Computed values

coesite (SiO2) (space group C2/c)
functional: r²SCAN
theoretical density: 2.90 g cm⁻³
energy relative to competing phases: 14 meV atom⁻¹
cohesive energy (E_coh): 6.46 eV atom⁻¹
measured: density = 2270 kg/m³ (α tridymite), cohesive energy = 1853.9 kJ/mol (coesite, 298 K, enthalpy of atomisation from thermochemical data)

LiMnGe (space group F-43m)
functional: r²SCAN
theoretical density: 4.15 g cm⁻³
energy relative to competing phases: 102 meV atom⁻¹
cohesive energy (E_coh): 3.08 eV atom⁻¹
density of states at the Fermi level: 0.22 per eV per atom

trigonal LaAlSi2 (space group No. 164)
functional: r²SCAN
theoretical density: 4.24 g cm⁻³
energy relative to competing phases: -5 meV atom⁻¹
cohesive energy (E_coh): 4.78 eV atom⁻¹
density of states at the Fermi level: 0.29 per eV per atom

monoclinic TiNb3WSb4 (space group No. 8)
functional: GGA-PBE
theoretical density: 8.73 g cm⁻³
energy relative to competing phases: 76 meV atom⁻¹
cohesive energy (E_coh): 5.28 eV atom⁻¹
density of states at the Fermi level: 0.46 per eV per atom

cubic KWO3 (space group No. 221)
functional: GGA-PBE
theoretical density: 7.26 g cm⁻³
energy relative to competing phases: 26 meV atom⁻¹
cohesive energy (E_coh): 5.85 eV atom⁻¹
density of states at the Fermi level: 0.21 per eV per atom

monoclinic LiNiF4 (space group No. 14)
functional: r2SCAN+U
theoretical density: 3.87 g cm⁻³
energy relative to competing phases: 4 meV atom⁻¹

cubic LuRu2In (space group No. 225)
functional: r²SCAN
theoretical density: 11.82 g cm⁻³
energy relative to competing phases: 130 meV atom⁻¹
cohesive energy (E_coh): 5.07 eV atom⁻¹
density of states at the Fermi level: 1.22 per eV per atom

cubic Ba2MnTiO6 (space group No. 225)
functional: r2SCAN+U
theoretical density: 6.38 g cm⁻³

triclinic Tl3CdSbO5 (space group No. 2)
functional: r2SCAN+rVV10
theoretical density: 8.52 g cm⁻³
cohesive energy (E_coh): 3.71 eV atom⁻¹

Heusler MgNi2In (space group Fm-3m)
functional: GGA-PBEsol
theoretical density: 7.512 g cm⁻³
mean nearest-neighbour (NN) spacing: 2.641 Å
lattice constant a: 6.098 Å
average nearest-neighbor distance at the 8-coordinate Mg site: 2.641 Å
measured: a = 6.167 Å (Cu2MnAl type)

YZnAlC2 (space group P3m1)
functional: r²SCAN
theoretical density: 5.30 g cm⁻³
energy relative to competing phases: 150 meV atom⁻¹
cohesive energy (E_coh): 5.14 eV atom⁻¹

α-mercury sulfide (space group No. 152)
functional: r²SCAN
theoretical density: 7.62 g cm⁻³
cohesive energy (E_coh): 1.95 eV atom⁻¹
measured: density = 8.1 g/cm³ (alpha, 298 K); HgS (phase not stated): cohesive energy = 398.3 kJ/mol (298 K)